First-principles data

ordered Ba₀.₄Ca₀.₆O in C2/m by r²SCAN → calculated density 4.80 g/cm3, formation energy ΔEcp relative to the most competing phases 34 meV per atom, cohesive energy of the solid 5.45 eV atom⁻¹
amorphous Ta₀.₃₅Ti₀.₀₇Te₀.₅₈O₂.₁₇₅ by r2SCAN+rVV10 (remark: a learned potential made the glass) → mass density (ρ) 6.11 g/cm3
amorphous Nb78La8Ta8Si6 oxide by r2SCAN+rVV10 (remark: a learned potential made the glass) → mass density (ρ) 4.56 g/cm3
La₁₂Co₆Bi in Im3̄ by r²SCAN → calculated density 6.91 g/cm3
La₂Ag₃Au in Pmm2 by r²SCAN → calculated density 8.995 g/cm3, average nearest-neighbor distance 2.929 Å, a 3.715 Å, unit-cell parameter b 4.778 Å, lattice parameter c 8.305 Å, mean bond length between the Au site and its 9 nearest neighbours 3.116 Å
HfAuAl in F-43m, +0.5% biaxial strain in the (001) plane by r²SCAN → calculated density 10.96 g/cm3, average nearest-neighbor distance 2.706 Å, shortest center-to-vertex distance in the Al coordination polyhedron 2.706 Å, maximum first-shell bond length around aluminum 2.706 Å, lattice strain Δd/d0 of the (001) planes -0.484 %
Cd₃BeS₃Se in P4/mmm by r²SCAN → calculated density 5.529 g/cm3, average nearest-neighbor distance 2.661 Å, a 5.424 Å, lattice parameter c 5.323 Å, mean bond length between the Be site and its 6 nearest neighbours 2.695 Å
ScAlN2 in Pmc21 by r²SCAN → calculated density 3.42 g/cm3, formation energy ΔEcp relative to the most competing phases 197 meV per atom, cohesive energy of the solid 6.01 eV atom⁻¹